First-principles data

| Compound | Space group | System | Functional | Result |
|---|---|---|---|---|
| tetragonal CuGa3As2Te2 | P-4m2, tetragonal | electron carriers | HSE06 with spin–orbit coupling | highest power factor over relaxation time (with a coefficient of at least 100 microvolt per K, 300 K) 4.6 ×10¹⁰ W/(m K² s); highest power factor over relaxation time (with a coefficient of at least 100 microvolt per K, 600 K) 15 ×10¹⁰ W/(m K² s); highest power factor over relaxation time (with a coefficient of at least 100 microvolt per K, 900 K) 46 ×10¹⁰ W/(m K² s) |
| monoclinic C2H2BrN3Zn | P2_1/c, monoclinic | electron carriers | HSE06 with spin–orbit coupling | highest power factor over relaxation time (300 K) 9.1 ×10¹⁰ W/(m K² s); highest power factor over relaxation time (600 K) 11 ×10¹⁰ W/(m K² s); highest power factor over relaxation time (900 K) 11 ×10¹⁰ W/(m K² s) |
| rhombohedral MgIn2Se2S2 | R-3m, rhombohedral | hole-type charge carriers | HSE06 with spin–orbit coupling | highest power factor over relaxation time (300 K) 14 ×10¹⁰ W/(m K² s); highest power factor over relaxation time (600 K) 31 ×10¹⁰ W/(m K² s); highest power factor over relaxation time (900 K) 45 ×10¹⁰ W/(m K² s) |
| tetragonal TbVO4 | I4_1/amd, tetragonal | electron carriers | HSE06 | highest power factor over relaxation time (300 K) 4.3 ×10¹⁰ W/(m K² s); highest power factor over relaxation time (600 K) 12 ×10¹⁰ W/(m K² s); highest power factor over relaxation time (900 K) 20 ×10¹⁰ W/(m K² s) |